| Formula | Symmetry | Case | Method | Result |
|---|---|---|---|---|
| Tl$_3$PS$_4$ (010) surface | Pnma | terminated by Tl over S | r²SCAN+rVV10 | outer atoms move out from slab middle (Tl) -0.08 Å |
| Ru$_2$LaGe$_2$ (101) surface | I4/mmm | terminated by Ge over Ru | r2SCAN | outer atoms move out from slab middle (Ge) 0.07 Å |
| YNiPb | Pnma | (100) surface, ending in Y over NiPb | r2SCAN | outer atoms move out from slab middle (Y) -0.30 Å |
| MgP4 | P21/c | (100) surface, ending in half a plane of Mg over P | r2SCAN | outer atoms move out from slab middle (Mg) -0.98 Å |
| Ti$_2$Hf$_2$C$_3$ (100) surface | C2/m | terminated by half a layer of C over Hf | r2SCAN | outer atoms move out from slab middle (C) -0.24 Å |
| Ba3Mn2PtO9 | R-3m | (01-12) surface, ending in half a plane of O over Ba | r²SCAN+U | outer atoms move out from slab middle (O) -0.28 Å |
| Na$_3$BS$_3$ (10$\bar{1}$) surface | C2/c | terminated by Na over S | r2SCAN | outer atoms move out from slab middle (Na) -0.08 Å |
| Cs$_2$GeSe$_4$ (001) surface | C2/m | terminated by Se over Cs | r²SCAN+rVV10 | outer atoms move out from slab middle (Se) 0.03 Å |
| Ba2Ni2Cu | R-3m | (0001) surface, ending in Ba over Ni | r²SCAN+rVV10 | outer atoms move out from slab middle (Ba) -0.04 Å |
| layered perovskite Ti$_3$La$_2$Li$_2$O$_{10}$ (103) surface | - | terminated by half a layer of TiO over O | r2SCAN | outer atoms move out from slab middle (Ti) 0.01 Å; outer atoms move out from slab middle (O) 0.46 Å |
| Ni$_6$Ba$_8$N$_7$ (010) surface | C2/c | terminated by 2 Ba over 2 N | r2SCAN | outer atoms move out from slab middle (Ba) 0.04 Å |
| Ta$_2$HfP (100) surface | Cmcm | terminated by Ta2HfP over Ta2HfP | r2SCAN | outer atoms move out from slab middle (Hf) -0.23 Å; outer atoms move out from slab middle (Ta) -0.06 Å; outer atoms move out from slab middle (P) 0.08 Å |
| BS$_2$ (001) surface | P2$_1$/c | terminated by BS$_2$ over BS$_2$ | r²SCAN+rVV10 | outer atoms move out from slab middle (S) 0.04 Å; outer atoms move out from slab middle (B) 0.04 Å |
| GaInAg$_2$O$_4$ (01$\bar{1}$1) surface | P$\bar{3}$m1 | terminated by half a layer of Ga over O | r2SCAN | outer atoms move out from slab middle (Ga) -0.97 Å |
| CaNiP2O7 | P-1 | (101) surface plane, O-terminated, with Ni beneath | r²SCAN+U | outer atoms move out from slab middle (O) 0.04 Å |
| SnP | I4mm | (110) surface, ending in SnP over SnP | r2SCAN | outer atoms move out from slab middle (Sn) -0.11 Å; outer atoms move out from slab middle (P) -0.02 Å |